Simulation summary

orthorhombic Br4Cd2F2Zn (No. 47) by PBEsol+U -> unit cell volume (18 atoms) 506.9 Å³, volume per atom 28.16 Å³
tetragonal Y4Au3Li intermetallic (No. 123) by HSEsol -> unit cell volume (8 atoms) 184.9 Å³
hexagonal LaRu3Si2 (lanthanum ruthenium silicide) (No. 191) by PBEsol -> unit cell volume (Z = 1) 97.97 Å³, volume per atom 16.33 Å³
PdSe (P42/mbc) by B3LYP -> unit cell volume 1015 Å³, number of atoms in the cell 48
trigonal Hg2Mn6S7Se (No. 156) by MACE-MPA-0 (machine-learned potential) (remark: not the ground state) -> unit cell volume 390.0 Å³, number of formula units Z 1, volume per atom 24.38 Å³
trigonal Hg3O2(SO4) (basic mercuric sulfate) (No. 144) by r²SCAN+rVV10 -> unit cell volume (Z = 3) 428.1 Å³, volume per atom 14.27 Å³
cubic Ca3Po4Sr (No. 221) by PBEsol -> unit cell volume 279.7 Å³, number of formula units Z 1
trigonal Nb2SSiTe (No. 156) by rev-vdW-DF2 -> unit cell volume (5 atoms) 104.6 Å³
D019 Ti3Sn (P63/mmc) by PBEsol -> unit cell volume (8 atoms) 138.8 Å³
cubic WFe2Al intermetallic (No. 225) by PBE (remark: not the ground state) -> unit cell volume (16 atoms) 200.5 Å³
α-copper pyroarsenate by r2SCAN -> unit cell volume (44 atoms) 553.5 Å³, volume per atom 12.58 Å³
trigonal CdHgSSe (No. 156) by r2SCAN -> unit cell volume (4 atoms) 110.2 Å³
hexagonal Ca3Mg3In2Ga intermetallic (No. 189) by PBEsol -> unit cell volume 230.6 Å³, number of atoms in the cell 9
trigonal TbCuTe2 (terbium copper telluride) (No. 156) by r2SCAN -> unit cell volume 112.9 Å³, number of atoms in the cell 4
cubic CaYCuZn intermetallic (No. 216) by PBEsol+SOC -> unit cell volume 341.7 Å³, number of atoms in the cell 16
orthorhombic Al2O3 (alumina) (No. 36) by HSE06 -> unit cell volume 263.6 Å³, number of atoms in the cell 20
Ru2VGa (P4/mmm) by r2SCAN -> unit cell volume (12 atoms) 160.0 Å³
rhombohedral HgCrF6 (mercury chromium fluoride) (No. 148) by PBE -> unit cell volume (hexagonal axes) 360.2 Å³, number of atoms in the cell 24
tetragonal ZrTiAgAu intermetallic (No. 99) by r2SCAN -> unit cell volume (4 atoms) 74.16 Å³
orthorhombic Sb2O3 (antimony trioxide) (No. 56) by r²SCAN+rVV10 -> unit cell volume 327.0 Å³, number of formula units Z 4, volume per atom 16.35 Å³
(SOF3)(AsF6) (Pnma) by r²SCAN+rVV10 -> unit cell volume 632.6 Å³, number of formula units Z 4
monoclinic Li2U4W4O25 (lithium uranium tungsten oxide) (No. 15) by r2SCAN -> unit cell volume (Z = 4) 1960 Å³, volume per atom 14.00 Å³
trigonal Al3GaN3Sb (No. 156) by r²SCAN+rVV10 -> unit cell volume 115.5 Å³, number of formula units Z 1
cubic Rb2CuInCl6 (rubidium copper indium chloride) (No. 225) by r²SCAN+rVV10 -> unit cell volume 1007 Å³, number of formula units Z 4